crystal & space group & case & theory & result \\
\hline
magnesium gallium hafnium nitride (MgGa2HfN4) & I-42m & - & DD-r2SCANH with spin-orbit coupling & calculated VBM–CBM gap 3.93 eV \\
Au4Al intermetallic & P213 & (1 1 0) slab, terminated by Au over Au, Au, Au and AuAl & r²SCAN & out-of-plane displacement of outer gold atoms (positive away from the slab centre) -0.57 Å \\